First-principles data

When Sr2Pt3GaSi4 (P-4m2, tetragonal) is calculated with r2SCAN meta-GGA, the L* (CIELAB colour) is 77, the CIE a* is 1, the b* (CIELAB color) is 3 and the metric chroma C*_ab is 4.
When HfCu3Zn (P21/m, monoclinic) is calculated with r2SCAN meta-GGA, the L* (CIELAB colour) is 81, the CIE a* is 1, the b* (CIELAB color) is 9 and the metric chroma C*_ab is 9.
We ran r2SCAN+rVV10 on BaRh4Sb12 (Im-3) and found that its L* (CIELAB colour) is 79, its CIE a* is 2, its b* (CIELAB color) is -3 and its metric chroma C*_ab is 4.
When ScHfCo2 (Fm-3m, cubic) is calculated with r2SCAN meta-GGA, the L* (CIELAB colour) is 73, the CIE a* is -1, the b* (CIELAB color) is -5 and the metric chroma C*_ab is 5.
When Sc4AuSnO (Cmcm, orthorhombic) is calculated with r2SCAN meta-GGA, the L* (CIELAB colour) is 75, the CIE a* is 1, the b* (CIELAB color) is 5 and the metric chroma C*_ab is 5.
We ran r2SCAN meta-GGA on HfZrAuIn (P4mm) and found that its L* (CIELAB colour) is 73, its CIE a* is 3, its b* (CIELAB color) is 1 and its metric chroma C*_ab is 3.
We ran r2SCAN meta-GGA on ScAgGa2 (Pnma, orthorhombic) and found that its L* (CIELAB colour) is 81, its CIE a* is -2, its b* (CIELAB color) is 1 and its metric chroma C*_ab is 2.
We ran r2SCAN+rVV10 on Ba2NiBiN (P4/mmm) and found that its L* (CIELAB colour) is 69, its CIE a* is 6, its b* (CIELAB color) is 3 and its metric chroma C*_ab is 6.